Calculated properties

According to PBEsol, In<sub>7</sub>NP<sub>3</sub>As<sub>3</sub> (space group R3m, #160) has a lowest q = 0 optical phonon frequency ν<sub>opt</sub> (minus sign if imaginary) of 25.86 1/cm.
At the r2SCAN level, Sc<sub>3</sub>Ge (space group P4<sub>2</sub>/n, #86) shows a density of 3.93 g cm⁻³.
At the r2SCAN level, Sr<sub>4</sub>CaMg (space group C2/c, #15) shows a mean atomic volume of 50.1 A^3/atom.
At the r2SCAN level, Fe<sub>5</sub>GaP (space group P4/mmm, #123) shows a P 3p electron count per atom (filled states) of 4.0 and a phosphorus 3p band centre (filled states only, Fermi level at zero) of -5.47 eV.